We ran r2SCAN+D3 on chalcopyrite silver aluminum ditelluride and found that its unit cell volume (16 atoms) is 482.7 Å³.

We ran r2SCAN+rVV10 on Fe8In intermetallic in I4/mmm, #139 and found that its unit cell volume is 227.3 Å³ and its number of atoms in the cell is 18.

We ran r2SCAN meta-GGA on AgAlO2 in I-42d and found that its unit cell volume (16 atoms) is 202.4 Å³.

When Ti3Pb intermetallic in Pm-3m, #221 is calculated with r2SCAN+rVV10, the unit cell volume (Z = 1) is 73.51 Å³.

When CuAsN2 in I-42d, #122 is calculated with HSE06 hybrid DFT, the unit cell volume is 178.2 Å³ and the number of atoms in the cell is 16.

When molybdenum iridium silicide (MoIr5Si4) in P4/mmm, #123 is calculated with DFT (PBEsol), the unit cell volume is 133.1 Å³ and the number of atoms in the cell is 10.

When Ti2IrCo2NiAl2 in P-4m2 is calculated with N12, the unit cell volume (Z = 1) is 100.8 Å³ and the volume per atom is 12.59 Å³.

When rock-salt scandium(III) nitride is calculated with DFT (PBEsol), the unit cell volume is 89.47 Å³ and the number of atoms in the cell is 8.

We ran DFT (PBEsol) on lead tin selenide (Pb2SnSe3) in Immm, #71 and found that its unit cell volume is 332.0 Å³ and its number of formula units Z is 2.

When cadmium zinc fluoride (CdZnF4) in Cmmm, #65 is calculated with SevenNet-0 (machine-learned potential), the unit cell volume (12 atoms) is 168.8 Å³ and the volume per atom is 14.07 Å³.

When NbWAl10 intermetallic in P312, #149 is calculated with DFT (PBE), the unit cell volume (12 atoms) is 191.0 Å³.

We ran SevenNet-0 (machine-learned potential) on Sn5Ge3Si2 in R3m, #160 and found that its unit cell volume (hexagonal axes) is 867.9 Å³ and its number of atoms in the cell is 30.